{"formula": "orthorhombic Lu3AlO6", "sg": "Cmc21", "xc": "r2SCAN+rVV10", "ρ [g cm⁻³]": 8.83, "decomposition energy (negative if stable) [meV/atom]": 31, "energy of cohesion [eV per atom]": 7.23}
{"formula": "monoclinic C10H22Cl4Cu2N2", "sg": "P21/c", "xc": "r2SCAN+rVV10", "ρ [g cm⁻³]": 1.92}
{"formula": "monoclinic TaW17MoS35", "sg": "Cm", "xc": "optB86b-vdW", "ρ [g cm⁻³]": 7.75, "decomposition energy (negative if stable) [meV/atom]": 74}
{"formula": "amorphous B2O3-SiO2-CaO (35.1 mol% B2O3 and 17.6 mol% CaO, balance SiO2)", "xc": "r2SCAN+rVV10", "remark": "a learned potential made the glass", "mass density [g cm⁻³]": 2.196, "Young's modulus of elasticity [GPa]": 44.784, "mean coordination of the cations": 3.844, "avg. bond length [Å]": 1.691, "formation energy E_f [eV per atom]": -2.797}
{"formula": "HfVO4", "sg": "I-4m2", "xc": "r2SCAN", "ρ [g cm⁻³]": 6.608, "average distance from each atom to its closest neighbor [Å]": 1.954, "lattice parameter along the a axis [Å]": 3.849, "c-axis length [Å]": 9.955, "average of the 6 shortest interatomic distances from the V site [Å]": 1.948}
{"formula": "orthorhombic SrCa2Ir", "sg": "Pnma", "xc": "r2SCAN", "ρ [g cm⁻³]": 4.92, "decomposition energy (negative if stable) [meV/atom]": 35, "energy of cohesion [eV per atom]": 3.53, "density of states at the Fermi level [per eV per atom]": 0.55}
{"formula": "orthorhombic HfGe", "sg": "Pnma", "case": "no spin", "xc": "r2SCAN", "ρ [g cm⁻³]": 11.49, "energy of cohesion [eV per atom]": 5.81, "density of states at the Fermi level [per eV per atom]": 0.169}
{"formula": "monoclinic Li3Te2", "sg": "C2", "xc": "r2SCAN", "ρ [g cm⁻³]": 3.75, "decomposition energy (negative if stable) [meV/atom]": 10, "energy of cohesion [eV per atom]": 2.92}
{"formula": "hexagonal La3Pt2Ga3", "sg": "P-62m", "xc": "r2SCAN", "remark": "elastically unstable", "ρ [g cm⁻³]": 8.76}
{"formula": "MAB phase Mn2AlB2", "xc": "r2SCAN", "ρ [g cm⁻³]": 5.49, "decomposition energy (negative if stable) [meV/atom]": -12, "energy of cohesion [eV per atom]": 4.88, "density of states at the Fermi level [per eV per atom]": 0.36}
{"formula": "rhombohedral Tl4GaSi3Te9", "sg": "R-3m", "xc": "r2SCAN+rVV10", "ρ [g cm⁻³]": 5.85, "decomposition energy (negative if stable) [meV/atom]": 111, "energy of cohesion [eV per atom]": 3.06}
{"formula": "Y4Se3S2", "sg": "C2/m", "xc": "r2SCAN", "ρ [g cm⁻³]": 4.73, "decomposition energy (negative if stable) [meV/atom]": 33, "energy of cohesion [eV per atom]": 5.55, "density of states at the Fermi level [per eV per atom]": 0.35}
{"formula": "monoclinic CaCrO(AsO4)", "sg": "C2/c", "xc": "r2SCAN+U", "remark": "elastically unstable", "ρ [g cm⁻³]": 4.31}
{"formula": "WMn", "sg": "Pm-3m", "xc": "r2SCAN", "ρ [g cm⁻³]": 14.29, "energy of cohesion [eV per atom]": 5.33, "density of states at the Fermi level [per eV per atom]": 0.883}
{"formula": "orthorhombic Cs2KCuSiTe4", "sg": "P212121", "xc": "r2SCAN", "ρ [g cm⁻³]": 4.42, "decomposition energy (negative if stable) [meV/atom]": 31, "energy of cohesion [eV per atom]": 3.00}
{"formula": "orthorhombic DyMnAl", "sg": "Imma", "xc": "r2SCAN", "ρ [g cm⁻³]": 6.82, "decomposition energy (negative if stable) [meV/atom]": -16, "density of states at the Fermi level [per eV per atom]": 0.79}
{"formula": "ZnBeO2", "sg": "Pna21", "xc": "r2SCAN+rVV10", "ρ [g cm⁻³]": 4.94, "decomposition energy (negative if stable) [meV/atom]": 23, "energy of cohesion [eV per atom]": 5.14}
{"formula": "Hf2ZrGe2", "sg": "P4/mbm", "xc": "r2SCAN", "ρ [g cm⁻³]": 10.38, "decomposition energy (negative if stable) [meV/atom]": 29, "energy of cohesion [eV per atom]": 6.02, "density of states at the Fermi level [per eV per atom]": 0.68}
{"formula": "Ir2O3", "sg": "Pmn21", "xc": "r2SCAN", "ρ [g cm⁻³]": 12.90, "decomposition energy (negative if stable) [meV/atom]": 80, "energy of cohesion [eV per atom]": 5.33, "density of states at the Fermi level [per eV per atom]": 0.53}
{"formula": "Na2CdF4", "sg": "Fd-3m", "xc": "r2SCAN", "ρ [g cm⁻³]": 3.83, "decomposition energy (negative if stable) [meV/atom]": 70, "energy of cohesion [eV per atom]": 3.65}
{"formula": "amorphous In0.37Sn0.34Zn0.29O1.525", "xc": "r2SCAN+rVV10", "remark": "a learned potential made the glass", "mass density [g cm⁻³]": 6.51}
{"formula": "amorphous Si0.77Al0.23O1.54N0.23", "xc": "a learned potential", "mass density [g cm⁻³]": 2.446, "atom density [atoms/nm³]": 73.259, "average cation CN": 4.025}
{"formula": "monoclinic Y3NTe3", "sg": "P21/c", "xc": "r2SCAN+rVV10", "ρ [g cm⁻³]": 5.60, "decomposition energy (negative if stable) [meV/atom]": -3, "energy of cohesion [eV per atom]": 5.41}
{"formula": "tetragonal ordered MgGe0.5Si0.5N2", "sg": "I-4", "xc": "r2SCAN", "ρ [g cm⁻³]": 3.83, "decomposition energy (negative if stable) [meV/atom]": 32, "energy of cohesion [eV per atom]": 4.90}